## MgPdF$_{6}$ in #148
DFT (PBEsol) results
second-order elastic constant C$_{33}$: 90.45 GPa
second-order elastic constant C$_{44}$: 49.18 GPa
VRH Poisson's ratio: 0.173
polycrystalline longitudinal sound velocity: 4.223 km/s
S-wave velocity of the polycrystalline material: 2.657 km/s
Debye temperature from elastic constants: 379.5 K

## InNi$_{2}$NaF$_{8}$ in #12
r2SCAN+U results
remark: the magnetic order is undecided
maximum local moment m$_{max}$: 1.74 μB
μ$_{0M}$: 0.30 T
energy of the lowest non-ferromagnetic order relative to the ferromagnetic state: 0.0 meV per magnetic atom

## calcite-type vanadium(III) borate
MACE-MPA-0 (machine-learned potential) results
lowest optical-branch frequency at the BZ center (negative for an imaginary mode): 186.9 1/cm

## cubic Laves phase LuAl2 in Fd-3m
DFT-LDA results
computed bandgap: 0.00 eV
measured: band gap 0 eV (C15 (Cu2Mg type), a metal, no gap)

## Lu$_{2}$CCl$_{2}$ in #164
HSE06 hybrid DFT results
computed direct band gap: 1.93 eV
density ρ: 6.37 g/cm3
E$_{hull}$ (compound itself excluded from the hull): -60 meV/atom

## MgLa$_{2}$GeO$_{6}$ in #225
r2SCAN meta-GGA results
largest principal effective mass of holes: 1.72 m_0
energy separation to the next band at the valence band maximum: 0.00 eV
closest approach in energy of the next band to the lowest conduction band in the vicinity of the CBM: 0.00 eV
minimum energy spacing between the highest and second-highest valence bands near the band edge: 0.00 eV

## tin diiodide in #59
rev-vdW-DF2 results
heat of formation: -0.49 eV atom⁻¹
measured: SnI2 (C2/m): formation enthalpy -34.7 kcal/mol (298 K)

## Al$_{4}$Sr in #139
MACE-MPA-0 (machine-learned potential) results
remark: without LO-TO splitting
highest Γ-point phonon frequency: 331 1/cm

## La$_{2}$Pb$_{3}$Cl$_{12}$ in #147, spin-restricted
r2SCAN+rVV10 results
heat of formation: -2.11 eV atom⁻¹

## NiRuSi$_{4}$ in #12, (100) surface plane, 18.8-Å-thick slab
MACE-MPA-0 (machine-learned potential) results
E$_{surf}$: 1.22 J/m2

## CuBa in #194
r2SCAN meta-GGA results
heat of formation: -0.04 eV atom⁻¹

## Al$_{2}$YInN$_{4}$ in #82
DFT-LDA results
V/N: 12.8 Å³ per atom

## Zn$_{3}$Cs$_{2}$S$_{4}$ in #21
r2SCAN meta-GGA results
magnetic moment: 0.00 μB/atom

## Cs3AgAu2Sb2 in C2/m
HSE06 hybrid DFT results
computed direct band gap: 1.79 eV
density ρ: 6.16 g/cm3
E$_{hull}$ (compound itself excluded from the hull): -23 meV/atom

## ceria (CeO2) in Fm-3m, +1.5% biaxial strain in the (001) plane
DFT (PBEsol) results
lowest optical-branch frequency at the BZ center (negative for an imaginary mode): 261.8 1/cm

## CrSrTeO$_{6}$ in #149
r2SCAN meta-GGA results
remark: the magnetic order is undecided
magnetic moment: 0.22 μB/atom

## CrB-type niobium monoboride in #63
DFT (PBEsol) results
near-Fermi-level density of states (DOS, window half-width ≈ 0.2 eV): 0.236 states/eV per atom
⟨v$_{F}$⟩: 5.930 10⁵ m/s
ħω_p (directional average): 4.911 eV
direction-averaged ρλ: 13.74 10⁻¹⁶ Ω m²

## VBiPb$_{2}$O$_{6}$ in #14
HSE06 hybrid DFT results
computed direct band gap: 3.79 eV

## Al$_{3}$Ag$_{2}$Co in #156
DFT (PBE) results
computed bandgap: 0.00 eV

## SiSn in F-43m
AM05 results
remark: without LO-TO splitting
highest Γ-point phonon frequency: 343 1/cm

## Se$_{2}$Br$_{3}$Cl$_{3}$ in #2
r2SCAN+D4 results
magnetic moment: 0.00 μB/atom

## La$_{4}$B$_{2}$Cl$_{5}$ in #71, spin-restricted
r2SCAN meta-GGA results
density ρ: 4.24 g/cm3
cohesive energy E$_{c}$: 4.98 eV atom⁻¹
total DOS at the Fermi energy: 0.27 per eV per atom

## rock salt scandium monoarsenide
r2SCAN meta-GGA results
electron-phonon coupling parameter: 0.099
electron mean free path at room temperature: 31.23 nm

## Mn$_{2}$SrP$_{2}$F in #139
r2SCAN meta-GGA results
magnetic moment: 0.00 μB/atom

## ScAsSe in #129
rev-vdW-DF2 results
density ρ: 5.66 g/cm3
E$_{hull}$ (compound itself excluded from the hull): 3 meV/atom
total DOS at the Fermi energy: 0.21 per eV per atom

## manganese(IV) fluoride in #109
r2SCAN+U results
magnetic moment: 0.60 μB/atom

## Au$_{2}$PtI$_{2}$Cl$_{2}$ in #2
HSE06 hybrid DFT results
computed direct band gap: 2.62 eV

## RuNaAsO$_{6}$ in #5
r2SCAN meta-GGA results
V/N: 12.3 Å³ per atom

## Fe$_{2}$K$_{3}$Cs$_{4}$F$_{11}$ in #139
r2SCAN+U results
maximum local moment m$_{max}$: 3.42 μB
μ$_{0M}$: 0.00 T
energy of the lowest non-ferromagnetic order relative to the ferromagnetic state: -35 meV per magnetic atom

## Cu$_{4}$TlSe$_{3}$ in #123
r2SCAN meta-GGA results
heat of formation: -0.24 eV atom⁻¹

## Al$_{4}$CS$_{4}$ in #36
r2SCAN meta-GGA results
heat of formation: -0.93 eV atom⁻¹

## NaKCsSb in #160
r2SCANh results
magnetic moment: 0.00 μB/atom